First-principles data

Crystal; Space group; Functional; Wavelength of the reflectance dip [nm]; dip reflectance [%]
vanadium-gallium (V3Ga); Cmcm; r2SCAN meta-GGA; 540; 53
Ti6Sn2Sb; P-62m; r2SCAN meta-GGA; 590; 43
scandium monoselenide (ScSe); P63/mmc; r2SCAN meta-GGA; 460; 10
AgPdMgSc; F-43m; r2SCAN meta-GGA; 410; 34
AlZr6Sb2; P-62m; r2SCAN meta-GGA; 480; 42
SnTaHf2; P4/mmm; r2SCAN meta-GGA; 510; 45
Rh4Ba3Ge4; I-43m; r2SCAN meta-GGA; 580; 42
PtMgSr; P-62m; r2SCAN meta-GGA; 420; 38
TaBS; R-3m; r2SCAN+rVV10; 500; 35
PtCs3P2; C2/c; r2SCAN+rVV10; 420; 22
Bi2Ta3S6; P63/mcm; r2SCAN meta-GGA; 520; 32
GaIn2MgBa; I-4m2; r2SCAN meta-GGA; 510; 57
AuY2O4; I4/mmm; r2SCAN meta-GGA; 540; 5
Ir3Sc2Y; P4/mmm; r2SCAN meta-GGA; 400; 30
KTi6S8; P-3; r2SCAN meta-GGA; 520; 31
AlFe4Ti5; P4/mmm; r2SCAN meta-GGA; 440; 48